Computed values

| Crystal | Space group | Case | Functional | Four-phonon scattering fraction for heat-carrying phonons at room temperature (BTE, PBEsol) [%] | Λ50 (PBEsol phonon BTE, 300 K) [nm] | PBEsol isotope effect P = κ_pure/κ_nat − 1 on the lattice thermal conductivity at room temperature [%] |
|---|---|---|---|---|---|---|
| rhombohedral Zr2Ru3Sb2 | R3m | temperature: 300 | PBEsol | 4 | 33.7 | 7.7 |